Computed values

We ran GAM on ZnPo in Fm-3m and found that its longitudinal sound velocity vl (polycrystalline) is 2.376 km/s, its polycrystalline transverse sound velocity is 1.145 km/s and its θD^el is 123.3 K. We ran r2SCAN meta-GGA on YMg2Ni in Cmcm, no. 63 and found that its bulk modulus B is 61 GPa. We ran r2SCAN meta-GGA on CaAu4Si2 in Cmmm, no. 65 and found that its EFG Vzz (Ca) is -1.06 ×10²¹ V/m², its η of the EFG at Ca is 0.63, its magnitude of CQ(Ca) is 1.05 MHz, its highest zero-field quadrupole resonance frequency of the Ca nuclei is 0.215 MHz and its η of the EFG at Si is 0.05. When InB4As2P3 in R3m, no. 160 is calculated with HSE06 hybrid DFT, the volume per atom is 15 Å^3/atom. When LaRhC2 in Cc is calculated with r2SCAN meta-GGA, the EFG Vzz (La) is 5.10 ×10²¹ V/m², the η of the EFG at La is 0.60, the magnitude of CQ(La) is 25.4 MHz, the highest zero-field quadrupole resonance frequency of the La nuclei is 5.23 MHz, the EFG Vzz (Rh) is 19.5 ×10²¹ V/m² and the η of the EFG at Rh is 0.15. We ran r2SCAN+U and HSE06 on CeZrF7 in P21 (remark: signs depend on the cell's orientation) and found that its piezoelectric coefficient d14 is -1.2 pC/N, its piezoelectric coefficient d16 is 2.2 pC/N, its piezoelectric coefficient d21 is -3.7 pC/N, its piezoelectric coefficient d22 is 7.5 pC/N, its piezoelectric coefficient d23 is 0.3 pC/N and its piezoelectric coefficient d25 is -1.9 pC/N. We ran r2SCAN shifted to the HSE06 gap on RbRhSeS in R3m and found that its calculated absorption edge offset above Eg is 0.16 eV, its lowest photon energy with direct absorption coefficient α_dir ≥ 10 μm⁻¹ is 2.41 eV, its coefficient of direct absorption for 589 nm light is 0.00 per μm and its maximum theoretical PV efficiency for a 0.5-micrometer-thick absorber (direct absorption only) is 17.8 %. We ran SevenNet-l3i5+D3(BJ) (machine-learned potential) on TiP2O6F2 in P-3m1, no. 164 (+1.5% biaxial strain in the (0001) plane) and found that its lowest optical phonon frequency at Γ (imaginary shown as negative) is 46.98 cm-1. We ran r2SCAN with HSE06 band edges on the NbCr2/GaN(000-1) interface (remark: this method failed its lab check) and found that its n-type Schottky barrier height is 0.34 eV and its p-type Schottky barrier height is 2.81 eV. We ran r2SCAN+U+rVV10 on BiMnO2Cl in P2_1/m, no. 11 and found that its hull distance is 29 meV atom⁻¹, its ρ_calc is 6.21 g/cm^3 and its ΔEf with SOC is -1.570 eV/atom. When Pt3Pd4 in R3 is calculated with PET-OMat-S (machine-learned potential), the volume per atom is 15 Å^3/atom. We ran r2SCAN meta-GGA on Al2HfN in Immm and found that its lowest optical phonon frequency at Γ (imaginary shown as negative) is 173.9 cm-1. When NbVMo3 in Cmcm, no. 63 is calculated with r2SCAN meta-GGA, the interband imaginary permittivity ε″ at 0.5 eV is 72, the interband imaginary permittivity ε″ at 0.75 eV is 45, the interband imaginary permittivity ε″ at 1 eV is 38, the interband imaginary permittivity ε″ at 1.25 eV is 38, the interband imaginary permittivity ε″ at 1.5 eV is 34 and the interband imaginary permittivity ε″ at 2 eV is 29. When Ba2Nb5O9 in P4/mmm, no. 123 is calculated with vdW-DF-cx, the N(E) within ~0.4 eV of EF is 0.214 states/eV per atom. We ran r2SCAN + SOC on free carriers (electrons) in SiAsS3 in C2/m, no. 12 and found that its Seebeck coefficient at 300 K and a carrier concentration of 1e+18 cm⁻³ is -563 μV K⁻¹, its Seebeck coefficient at 300 K and a carrier concentration of 1e+19 cm⁻³ is -368 μV K⁻¹, its Seebeck coefficient at 300 K and a carrier concentration of 1e+20 cm⁻³ is -191 μV K⁻¹ and its Seebeck coefficient at 300 K and a carrier concentration of 1e+21 cm⁻³ is -64 μV K⁻¹. We ran r2SCAN+rVV10 on RbTi2Br9 in P2/c, no. 13 and found that its volume per atom is 30 Å^3/atom.